First-principles data

Task: estimate the DFT (PBEsol) result for YCuOTe (P4/nmm).
Answer: bulk modulus K 84 GPa

Task: estimate the DFT (r2SCAN) result for Zr2ZnIn3 (Cmmm) (remark: metallic, and in good metals electrons carry most of the heat).
Answer: B/G 1.70, longitudinal acoustic velocity 4.65 km/s, transverse sound velocity 2.67 km/s, v_m 2.96 km/s, Debye temperature θ_D 321 K and κ_min 0.73 W/(m·K)

Task: estimate the PBEsol+DMFT result for InCoI3 (C2/m, #12) (in the unit cell of InMnI3).
Answer: largest screened d-shell local moment in the paramagnetic phase 2.900 μB and highest instantaneous on-site magnetic moment of the d electrons 2.921 μB

Task: estimate the HISS result for the (100) surface of SrPt2CuGa (I-4m2) (4.2 Å film).
Answer: density of states within about 0.2 eV of the Fermi energy 0.301 states/eV per atom

Q: What does DFT (r2SCAN) give for Co2MnS4 (Fd-3m)?
A: The bulk modulus K is 104 GPa.

Q: What does DFT (r2SCAN) give for In3(PO4)2 (I-43d)?
A: The specific heat capacity at constant volume c_V (T = 298 K) is 0.423 J g⁻¹ K⁻¹.

Task: estimate the DFT (r2SCAN) result for Pd7Cu4Ag (C2/m, #12).
Answer: ⟨ε_2^inter⟩ (800–2500 nm) 49

Q: What does r2SCAN+rVV10 give for non-crystalline Sb3S2 (remark: a learned potential made the glass)?
A: The harmonic heat capacity at 100 K is 0.202 J g⁻¹ K⁻¹, the harmonic heat capacity at 150 K is 0.240 J g⁻¹ K⁻¹, the harmonic heat capacity at 200 K is 0.259 J g⁻¹ K⁻¹, the harmonic heat capacity at 250 K is 0.269 J g⁻¹ K⁻¹, the harmonic heat capacity at 300 K is 0.275 J g⁻¹ K⁻¹ and the harmonic heat capacity at 400 K is 0.281 J g⁻¹ K⁻¹.

Q: What does r2SCAN+rVV10 give for RbKGeSeS2 (C2/m, #12)?
A: The average net Bader charge per Rb atom is 0.82 e, the average net Bader charge per K atom is 0.83 e, the average net Bader charge per Ge atom is 1.31 e, the average net Bader charge per Se atom is -0.97 e and the average net Bader charge per S atom is -1.00 e.

Q: What does r2SCAN+U give for Mn7Ti2O18 (C2/m, #12)?
A: The G is 81 GPa and the tensile modulus is 211 GPa.

Q: What does DFT (r2SCAN) give for AgCoCr4Se8 (F-43m, #216) (600 K) (remark: metallic, and in good metals electrons carry most of the heat; the lattice part leaves out scattering by electrons, so may be too high)?
A: The lattice thermal conductivity (k_L) is 2.9 W/(m·K), the lattice thermal conductivity κ_l in the absence of isotopic disorder is 2.9 W/(m·K), the κ_ph with boundary scattering for 100 nm grains is 1.8 W/(m·K), the phonon thermal diffusivity is 1.5 mm²/s, the volumetric heat capacity at constant volume is 1.94 MJ/(m³ K) and the C_v-weighted anharmonic phonon linewidth as % of frequency is 1.9.

Task: estimate the DFT (r2SCAN) result for LiCmTiO4 (P4/nmm).
Answer: 2p orbital population per O atom (occupied states) 4.9 and mean energy of the filled oxygen 2p states measured from the valence band edge -3.17 eV

Q: What does r2SCAN+SOC give for rock-salt manganese telluride?
A: The magnetic anisotropy constant K is -0.67 MJ/m³ and the magneto-crystalline anisotropy energy E_MCA is -0.20 meV per magnetic atom.

Task: estimate the HSE06+SOC result for free holes in LiMgVO4 (Cmcm, #63).
Answer: max. power factor/τ (Seebeck magnitude ≥ 100 μV/K, T = 300 K) 12 ×10¹⁰ W/(m K² s)

Task: estimate the r2SCAN+rVV10 result for the (131) facet of MnSn5Se6 (C2/m, #12) (Se-terminated, with MnSn5Se4 beneath).
Answer: γ_surf 0.33 J/m^2

Q: What does DFT (r2SCAN) give for CaSc3Pd4 (P4/mmm, #123)?
A: The maximum ρλ over the transport axes is 15.3 ×10⁻¹⁶ Ω m².

Task: estimate the DFT (r2SCAN) result for Ag2SO4 (I-42m).
Answer: E(VB) − E(VB−1) 1.19 eV

Q: What does DFT (r2SCAN) give for the (011) facet of Ba2Cd(HPO4)2(H2PO4)2 (P2_1/c, #14) (terminated by H (out of BaHO2), with BaO2 (out of BaHO2) and HO beneath, from the bulk band edges)?
A: The CBM depth below vacuum is 1.05 eV.

Q: What does r2SCAN+rVV10 give for Sr2Pd2Bi (C2/c, #15)?
A: The average net Bader charge per Sr atom is 1.33 e, the average net Bader charge per Pd atom is -0.95 e and the average net Bader charge per Bi atom is -0.76 e.

Task: estimate the hybrid DFT (HSE06) result for the Te 3d5/2 core level of Zr5Te4 (I4/m, #87).
Answer: E_B referred to the Fermi level 570.15 eV

Q: What does G0W0 with spin-orbit coupling give for GaAlSe2 (P-6m2)?
A: The calculated band-gap energy is 2.27 eV.

Task: estimate the MACE-MPA-0 (machine-learned potential) result for LuInOSe2 (P4/nmm, #129).
Answer: bulk modulus K 68 GPa

Task: estimate the DFT (r2SCAN) result for ζ′-Au5Sn.
Answer: Δa/a (%) per 1% ΔV/V 0.33 and percent expansion of the c axis for 1% volume expansion 0.34

Task: estimate the r2SCAN with HSE06 band edges result for magnesium replacing aluminum (Mg(Al)) in Ba6Sc2Al4O15 (P2/c, #13) (at (x, y, z) = (0.25, 0.25, 0.05), Wyckoff 4g) (remark: further charges may be stable).
Answer: number of unpaired electrons in the 0 charge state 1 and number of unpaired electrons in the -1 charge state 0.00

Task: estimate the r2SCAN+rVV10 result for Cs2Mg2BiSb (P4mm).
Answer: average net Bader charge per Cs atom 0.68 e, average net Bader charge per Mg atom 1.52 e, average net Bader charge per Bi atom -2.16 e and average net Bader charge per Sb atom -2.22 e

Task: estimate the DFT (r2SCAN) result for Mg4AuBi (Pmc2_1, #26).
Answer: absorption cross section per particle volume (C_abs/V) for a small sphere immersed in water, 400 to 700 nm 12 μm²/μm³ and absorption cross section per particle volume (C_abs/V) for a small sphere immersed in water, 700 to 1350 nm 4.8 μm²/μm³

Q: What does DFT (r2SCAN) give for Ba2Pt4CuGa3 (P-4m2)?
A: The maximum ρλ over the transport axes is 36.2 ×10⁻¹⁶ Ω m².

Q: What does r2SCAN+rVV10 give for C13H12Br2N4OPb (P-1, #2)?
A: The energy above the hull (EAH) is 219 meV atom⁻¹, the crystal binding energy relative to isolated atoms is 4.88 eV/atom, the calculated density is 2.70 g/cm^3 and the formation energy E_f calculated with spin–orbit coupling (SOC) is -0.132 eV/atom.

Q: What does DFT (r2SCAN) give for MoPd3 (R-3m)?
A: The absorption cross section per particle volume (C_abs/V) for a small sphere immersed in water, 400 to 700 nm is 9.8 μm²/μm³ and the absorption cross section per particle volume (C_abs/V) for a small sphere immersed in water, 700 to 1350 nm is 2.6 μm²/μm³.

Task: estimate the DFT (r2SCAN) result for Ti2IrPd (P4/mmm, #123).
Answer: elastic tensor component C11 339 GPa, elastic tensor component C12 108 GPa, elastic tensor component C13 145 GPa, elastic tensor component C33 301 GPa, elastic tensor component C44 80.0 GPa and elastic tensor component C66 49.3 GPa

Q: What does HSE06+SOC give for electrons in the conduction band of AgZnF3 (Pm-3m, #221)?
A: The thermopower S with 1e+18 carriers/cm³ at 300 K is -392 uV/K, the thermopower S with 1e+19 carriers/cm³ at 300 K is -203 uV/K and the thermopower S with 1e+20 carriers/cm³ at 300 K is -63 uV/K.

Q: What does r2SCAN+SOC give for the (101) facet of BaScAs (P4/nmm, #129) (11.9-Å-thick slab)?
A: The WF is 2.27 eV.